DFT results

strontium thiocyanate (C2/c, #15), vacant N site by r2SCAN with HSE06 band edges (remark: further charges may be stable) → zero-phonon line (ZPL) for electron capture at q = +1 2.87 eV, relaxation energy for electron capture in charge state +1 0.76 eV, mean energy of the phonons coupled to electron capture by a center of charge +1 77 meV, classical electron capture barrier ΔEb (initial charge +1) 1.45 eV, emission maximum assuming radiative electron capture by a center of charge +1 2.10 eV, FWHM at room temperature of the luminescence from electron capture by a centre of charge +1 0.60 eV